Computed values

With r²SCAN, we obtain for AgLiMnAsTe4 (I-4) (remark: another spin order may be lower) a net moment of 4.05 μB/formula unit. Calculations on Mn2Ni3 intermetallic (I4/mmm) with BEEF-vdW (remark: not the ground state) yield a total magnetic moment of 9.03 μB/formula unit.